Computed values

Task: estimate the HSE06+D3 result for SiBiTe3 in P-31m (remark: without LO-TO splitting).
Answer: highest zone-center phonon frequency 508 cm⁻¹